DFT results

| formula | space group | method | remark | result |
|---|---|---|---|---|
| Co2Cu3Al3 | Pmmm | LDA | - | total magnetic moment 0.39 μB per formula unit |
| monoclinic CuFeInO4 | Cm | r2SCAN+U | - | total spin moment per formula unit 0.00 μB |
| hexagonal Ca3IrPt2Cd3 | P-62m | r2SCAN | - | net moment 0.00 μB/formula unit |
| L12 Ni3Ga | - | revPBE | - | total magnetic moment 0.63 μB per formula unit |
| tetragonal TlCdF3 | I4/mcm | r2SCAN+rVV10 | - | net magnetic moment 0.00 μB/formula unit |
| monoclinic NaBaRu2O8 | C2/m | r2SCAN | - | total spin moment 0.00 μB/formula unit |
| monoclinic LiBeN | P2_1/c | r2SCAN | - | net moment 0.00 μB per formula unit |
| monoclinic NaMn2AsTe | P2/m | r2SCAN+rVV10 | - | total magnetic moment 0.00 μB per formula unit |
| cubic HfZr3Co4Ni4In4 | P-43m | HSE06 | another spin order may be lower | total spin moment per formula unit 8.0 μB |
| rhombohedral Ca3BiS3Br3 | R-3m | r2SCAN+rVV10 | - | total spin moment 0.00 μB/formula unit |
| rhombohedral Y2Os3Cu | R-3m | r2SCAN | - | magnetic moment 0.00 μB per formula unit |
| orthorhombic WRh2 | Cmcm | r2SCAN | - | magnetic moment 0.00 μB per formula unit |
| tetragonal NaYS4 | P4/nbm | r2SCAN | - | net magnetic moment 0.00 μB per formula unit |
| LaZnGa | P63mc | r2SCAN+rVV10 | - | total spin moment 0.00 μB per formula unit |
| tetragonal In2SnTe | I-42d | HSE06+D3 | - | magnetic moment 0.00 μB/formula unit |
| cubic K2LiCuF6 | Fm-3m | r2SCAN | - | magnetic moment per formula unit 0.00 μB |
| rhombohedral FrCs4AgBi2 | R-3m | r2SCAN+rVV10 | - | magnetic moment 0.00 μB/formula unit |
| Cu2HfGa | Fm-3m | r2SCAN | - | magnetic moment 0.00 μB/formula unit |
| B20 CrGe | P213 | BEEF-vdW | other calculations of this phase find no net moment | net magnetic moment 0.98 μB per formula unit |
| tetragonal TbZrSb | I4/mmm | r2SCAN | other calculations of this phase find no net moment | net moment per formula unit 6.68 μB |
| monoclinic Tl2Hg4Zn3Sn3O16 | P2 | r2SCAN | - | magnetic moment 0.00 μB/formula unit |
| rhombohedral NiAu | R-3m | TPSS | - | net magnetic moment 0.45 μB per formula unit |
| CuAu-ordered InGaSb2 | - | HSEsol | - | total spin moment 0.00 μB per formula unit |
| Cs2RbInCl6 | R-3 | r2SCAN+rVV10 | - | total spin moment 0.00 μB/formula unit |